{"compound": "Tl2OsCl6", "space_group": "No. 139", "method": "r2SCAN+rVV10", "net spin moment [μ_B/atom]": 0.00}
{"compound": "V3BrCl5", "space_group": "No. 8", "method": "r2SCAN", "net spin moment [μ_B/atom]": 0.00}
{"compound": "GaSe6Cl3", "space_group": "No. 8", "method": "rev-vdW-DF2", "net spin moment [μ_B/atom]": 0.00}
{"compound": "cubic Cs2NaAlF6", "space_group": "Fm-3m", "method": "PBE", "net spin moment [μ_B/atom]": 0.00}
{"compound": "olivine-type NaHoGeO4", "method": "r2SCAN", "remark": "4f moments left out", "net spin moment [μ_B/atom]": 0.00}
{"compound": "CrF2", "space_group": "No. 2", "method": "r2SCAN+U", "net spin moment [μ_B/atom]": 0.00}
{"compound": "GaSnO(BO3)", "space_group": "Pbcn", "method": "r2SCAN+rVV10", "net spin moment [μ_B/atom]": 0.00}
{"compound": "ZnSi3P2", "space_group": "Imm2", "method": "r2SCAN", "net spin moment [μ_B/atom]": 0.00}
{"compound": "C2N4S2", "space_group": "No. 12", "method": "HSE06+D3", "net spin moment [μ_B/atom]": 0.00}
{"compound": "HoPd2Ge2", "space_group": "No. 129", "method": "PBEsol", "remark": "4f moments left out", "net spin moment [μ_B/atom]": 0.00}
{"compound": "B2 YAu", "space_group": "Pm-3m", "method": "PBE", "net spin moment [μ_B/atom]": 0.00}
{"compound": "RbK2LuBr6", "space_group": "Pc", "method": "r2SCAN+rVV10", "net spin moment [μ_B/atom]": 0.00}
{"compound": "CaSc2ZrO6", "space_group": "No. 146", "method": "r2SCAN", "net spin moment [μ_B/atom]": 0.00}
{"compound": "TlPb2S2Cl", "space_group": "I4/mmm", "method": "r2SCAN+rVV10", "net spin moment [μ_B/atom]": 0.00}
{"compound": "CdSiP2 chalcopyrite", "method": "r2SCANh", "net spin moment [μ_B/atom]": 0.00}
{"compound": "Co4Fe5Ge3O16", "space_group": "No. 8", "method": "r2SCAN", "net spin moment [μ_B/atom]": 0.00}
{"compound": "BaCu2ZrSe4", "space_group": "Pma2", "method": "HSEsol", "net spin moment [μ_B/atom]": 0.00}
{"compound": "CrV4O4F2", "space_group": "No. 10", "method": "r2SCAN+U", "net spin moment [μ_B/atom]": 0.00}
{"compound": "RbIrSi", "space_group": "No. 129", "method": "r2SCAN", "net spin moment [μ_B/atom]": 0.00}
{"compound": "ullmannite-type IrSbSe", "method": "r2SCAN+rVV10", "net spin moment [μ_B/atom]": 0.00}
{"compound": "Cs2Rb5CuF9", "space_group": "No. 12", "method": "r2SCAN", "net spin moment [μ_B/atom]": 0.00}
{"compound": "rock-salt SnSe", "space_group": "No. 225", "method": "PBE", "net spin moment [μ_B/atom]": 0.00}
{"compound": "BaYCuTe3", "space_group": "Cmcm", "method": "PBEsol", "net spin moment [μ_B/atom]": 0.00}
{"compound": "K2ZnTe2", "space_group": "No. 44", "method": "r2SCAN", "net spin moment [μ_B/atom]": 0.00}
{"compound": "NiRuAs", "space_group": "No. 129", "method": "PBE", "net spin moment [μ_B/atom]": 0.26}
{"compound": "InGaS3", "space_group": "No. 36", "method": "r2SCAN+rVV10", "net spin moment [μ_B/atom]": 0.00}
{"compound": "Li3Co2GaO6", "space_group": "No. 164", "method": "r2SCAN+U", "net spin moment [μ_B/atom]": 0.00}
{"compound": "LuY3W2O12", "space_group": "No. 13", "method": "r2SCANh", "net spin moment [μ_B/atom]": 0.00}
{"compound": "Co5Ir3P4", "space_group": "P-4m2", "method": "r2SCAN", "net spin moment [μ_B/atom]": 0.00}
{"compound": "ordered Hg0.5Zn0.5S2C2N2", "space_group": "No. 82", "method": "r2SCAN", "net spin moment [μ_B/atom]": 0.00}
{"compound": "melonite (NiTe2)", "method": "r2SCAN", "net spin moment [μ_B/atom]": 0.00}
{"compound": "CrReO5", "space_group": "No. 85", "method": "r2SCAN", "net spin moment [μ_B/atom]": 0.00}